Simulation summary

r2SCAN gives the thallium aluminum chromium selenide Tl2AlCr2Se6 (space group C2/m) a ΔE_hull of 44 meV atom⁻¹, a cohesive energy of 3.46 eV/atom, an electronic DOS g(E_F) of 0.28 per eV per atom, a band-structure Sommerfeld coefficient γ_band of 7.3 mJ/(mol K²), a mass per unit volume of 6.24 g/cm^3 and a spin-orbit-corrected formation energy per atom of -0.723 eV/atom.